Calculations on triclinic In2Cr3F8 [P-1] with r²SCAN+U+rVV10 (remark: without LO-TO splitting) yield a highest zone-center phonon frequency of 531 cm-1.